[PBEsol+DMFT] Co2Si3(0001) surface (#164), 9.3 Å film: largest long-lived d-shell local moment in the paramagnetic state = 0.168 μ_B, max. d-shell μ_inst = 1.327 μ_B, quasiparticle mass enhancement 1/Z = 1.186
[PBEsol+DMFT] Ca2CoNi3 (#12), +3.6% uniaxial strain along [010], other dimensions held: largest long-lived d-shell local moment in the paramagnetic state = 0.746 μ_B, max. d-shell μ_inst = 1.484 μ_B, quasiparticle mass enhancement 1/Z = 2.018
[PBEsol+DMFT] Sc4IrRh3Pt4Zn4 (#215): largest long-lived d-shell local moment in the paramagnetic state = 0.069 μ_B, max. d-shell μ_inst = 1.122 μ_B, quasiparticle mass enhancement 1/Z = 1.043
[PBEsol+DMFT] mitrofanovite Pt3Te4, substitutional Fe on the Pt site (next to 3 Pt and 3 Te), 1 in 12: largest long-lived d-shell local moment in the paramagnetic state = 2.505 μ_B, max. d-shell μ_inst = 2.723 μ_B